{"compound": "Cu3Sn", "space_group": "P63/mmc", "method": "DFT (PBEsol)", "unit cell volume [Å³]": 110.7, "number of formula units Z": 2}
{"compound": "Al₂B₄N₃P₃", "space_group": "C222, #21", "method": "PET-OMAD-S (machine-learned potential)", "unit cell volume (24 atoms) [Å³]": 243.0, "volume per atom [Å³]": 10.13}
{"compound": "SiGe9", "space_group": "Imm2", "method": "SevenNet-l3i5 (machine-learned potential)", "unit cell volume [Å³]": 467.5, "number of atoms in the cell": 20}
{"compound": "Ba₄Pt", "space_group": "Pm3̄m, #221", "method": "MACE-MPA-0 (machine-learned potential)", "unit cell volume (5 atoms) [Å³]": 265.2}